[PBEsol] Mg3Cd2ZnSe6 in P3m1: Debye temperature from elastic wave velocities = 214.1 K
[r²SCAN+U] Na7Fe3O8 in P-1: max. atomic-sphere spin moment ms = 3.67 μ_B
[r²SCAN with HSE06 band edges] tetragonal yttrium oxyfluoride, V(Y), in the growth that favours it most: midgap formation energy = 1.06 eV
[r2SCAN] amorphous iron-cobalt-boron (46 at.% Fe, 31 at.% Co and 23 at.% B) (remark: a learned potential made the glass): density = 7.661 g cm⁻³, mean coordination number = 12.215, bond length (mean) = 2.435 angstrom, formation energy E_f = -0.012 eV atom⁻¹
[r²SCAN shifted to the HSE06 gap] KOsO4 in I41/a: long-wavelength refractive index = 1.94, electronic contribution to the dielectric constant = 3.75, 589 nm refractive index = 1.95, long-wavelength Δn = 0.056, Δn(589 nm) = 0.143, direct optical absorption onset E_onset at 1 μm⁻¹ = 1.95 eV
[HSE06] CaNiPu2N4 in Cmcm: calculated direct band gap = 0.58 eV
[r²SCAN+U] MgNi4O8 in R-3m, at 600 K: median free path ℓ of the phonons that carry heat = 36 nm, median heat-carrier speed = 4.2 km/s, median relaxation time of heat-carrying phonons = 7.2 ps
[r²SCAN with HSE06 band edges] MgSiAsP in Cc, O on As's site, in the growth that favours it most: ΔEf(q = +1) with the Fermi energy at the VBM = 1.58 eV, ΔEf(q = 0) with the Fermi energy at the VBM = 2.34 eV, ΔEf(q = -1) with the Fermi energy at the VBM = 3.60 eV
[r²SCANh] MnPo in P4/nmm: cell volume per atom = 33.5 Å^3/atom
[vdW-DF3-opt2] Ti4CdC2As in P-6m2: density of electronic states g(E) within roughly 0.2 eV on either side of the Fermi level = 0.716 states/eV per atom
[r²SCAN+rVV10] CsGeI3 (11-20) grown on In2O3 (110): interface separation energy = 0.64 J m-2, shortest film–substrate distance = 1.80 angstrom, interfacial dipole energy = 1.00 eV
[r²SCAN+rVV10] C9H5N in P-1 (remark: doubtful): electron effective mass = 2.04 m_e
[r2SCAN] Ni8Ge2As in Immm: volume-specific absorption cross-section σ_abs/V of a small sphere in H₂O (400–700 nm) = 21 μm²/μm³, volume-specific absorption cross-section σ_abs/V of a small sphere in H₂O (700–1350 nm) = 4.3 μm²/μm³
[r²SCAN+rVV10 with HSE06 band edges] HfO2 (011) (Pbca)/cubic ZrO2 (110) heterostructure: band offset VBM(film) − VBM(substrate) = -0.390 eV, band offset CBM(film) − CBM(substrate) = 0.625 eV
[r2SCAN] LaPdGe in P-6m2: K/G = 3.76, P-wave velocity VP = 3.82 km/s, transverse elastic wave velocity vt = 1.69 km/s, average elastic wave velocity vm = 1.91 km/s, Debye temperature = 201 K, minimum lattice thermal conductivity κ_min = 0.50 W/m-K
[r²SCAN+rVV10 with HSE06 band edges] Cu2HgGeS4 (110) contacted by Pt2B (0001) (remark: this method failed a lab check: a barrier's change between two metals on one substrate): n-type barrier height = 0.63 eV, p-type barrier height = 0.45 eV
[r2SCAN] Sr2Au3GaAl4 in P-4m2: bare plasma frequency ωpl = 5.15 eV, rms band velocity at the Fermi level = 7.29 ×10⁵ m/s, λ × ρ0 = 14.2 ×10⁻¹⁶ Ω m², plasma frequency along the direction where it is lowest = 3.27 eV, plasma frequency along the direction where it is highest = 5.87 eV, ρλ product along the best axis = 11.0 ×10⁻¹⁶ Ω m²
[r2SCAN] Cu2PdAl in F-43m: bare plasma frequency ωpl = 8.81 eV, rms band velocity at the Fermi level = 11.2 ×10⁵ m/s, λ × ρ0 = 7.09 ×10⁻¹⁶ Ω m²
[r²SCAN+rVV10] TmMg (100) grown on NdB3O6 (10-1) (remark: this method failed a lab check: work of separation): interface separation energy = 1.07 J m-2
[r2SCAN] Y2PtAl6Si4 in R-3m: elastic tensor component C11 = 172 GPa, elastic tensor component C12 = 62.7 GPa, elastic tensor component C13 = 50.6 GPa, elastic tensor component C33 = 159 GPa, elastic tensor component C44 = 56.0 GPa, elastic tensor component C14 = 12.3 GPa
[r2SCAN] Sc14ZrTi in Amm2: magnetization = 0.22 T, spin polarization at the Fermi level = -2 %
[r2SCAN] Ba2Ag3Sn6 in P-62m: density = 6.96 g cm⁻³
[r²SCAN+U+rVV10] LiTlMnBr4 in I-4: mean Bader effective charge QB of Li = 0.89 e, mean Bader effective charge QB of Tl = 0.70 e, mean Bader effective charge QB of Mn = 1.32 e, mean Bader effective charge QB of Br = -0.73 e
[r2SCAN] V2Ni8Pt in C2/m: calculated band gap with SOC = 0.00 eV
[r²SCAN+rVV10 with HSE06 band edges] W2MoSe6 in P-6m2, V(Se), site 2h at 1/3 2/3 0.41 (remark: further charges may be stable): zero-phonon line for hole capture in charge state -1 = 1.31 eV, relaxation energy for hole capture in charge state -1 = 0.09 eV, mean phonon energy ħω for hole capture at q = -1 = 18 meV, lower bound to the Huang-Rhys S factor for hole capture at a centre in charge state -1 = 4.9, classical barrier ΔEb for non-radiative hole capture in the -1 charge state = 4.16 eV, peak photon energy emitted if hole capture by the -1 charge state is radiative = 1.22 eV
[r²SCAN+rVV10] C14H13AuCl2N4O2 in P-1: ΔE_hull = 269 meV/atom, crystal binding energy relative to isolated atoms = 4.88 eV atom⁻¹, density = 2.42 g cm⁻³, spin-orbit-corrected formation energy per atom = -0.175 eV atom⁻¹
[DD-RSH-CAM] Ba3Si4P6 in P21/m, S(P), site 4f at 0.29 0.0 0.18: trap level Et − Ev (0/+) = 1.13 eV, trap depth Ec − Et (0/+) = 0.00 eV
[r²SCAN+rVV10] C34H30N4S2 in P-1: n(S 3p) per atom summed over filled states = 3.7, occupied S 3p band center relative to the valence band maximum = -4.19 eV
[r²SCAN+rVV10] TlErTe2 in R-3m: maximum phonon wavenumber = 161 1/cm, maximum ωLO(Γ) = 161 1/cm, first moment of the normalized phonon density of states = 82 1/cm, equivalent Debye temperature for the first phonon frequency moment = 158 K, widest phononic band gap = 0 1/cm, zero-point energy (ZPE) = 15.3 meV/atom
[r²SCAN and r²SCAN+rVV10] YSb3S6 in P21/m: static εr = 36.0
[r2SCAN] Sc5IrIn4 in P4/mmm: rigidity modulus = 46.3 GPa, modulus of elasticity in tension = 117 GPa, Poisson ratio (ν) = 0.26, density = 6.87 g cm⁻³, incompressibility K = 80.7 GPa, universal anisotropy = 0.55
[Boltzmann equation in r²SCAN] YBi(AsO4)2 in I-4m2: wave-like tunneling fraction of the lattice thermal conductivity at 300 K from the Boltzmann transport equation with r2SCAN = 6.50 %, κL,max/κL,min at 300 K (r2SCAN, BTE) = 1.49, smallest principal value of the lattice thermal conductivity tensor at 300 K from the Boltzmann transport equation with r²SCAN = 4.54 W/m-K, r2SCAN average phonon linewidth-to-frequency ratio at 300 K = 2.0 %, average κL at 300 K (BTE, r2SCAN) = 5.27 W/m-K